At the DFT-PBEsol level, Ti2PdCoZn2In2 (space group P-4m2) shows a unit cell volume of 122.1 Å³ and a number of atoms in the cell of 8.
According to PET-OMat-S (machine-learned potential), CaZn2AlSi (space group Imm2) has a volume of the conventional unit cell (10 atoms) of 187.2 Å³.
At the PET-OMAD-S (machine-learned potential) level, monoclinic SnIn3Ag3Sb (space group Pm) shows a unit cell volume of 182.3 Å³ and a number of atoms in the cell of 8.
According to PBEsol+D3(BJ), hexagonal magnesium nitride (Mg3N2) (space group P63/mmc) has a unit-cell volume (10 atoms) of 122.4 Å³.